Li$_{2}$CoO$_{3}$ (Fddd) by hybrid DFT (HSE06) => largest atomic moment 0.92 μB, magnetisation 0.12 T, lead of parallel spins over the best other order -3 meV per magnetic atom
LiMnCl3 (R3c) by r²SCAN+U => largest atomic moment 4.48 μB, magnetisation 0.00 T, lead of parallel spins over the best other order -25.2 meV per magnetic atom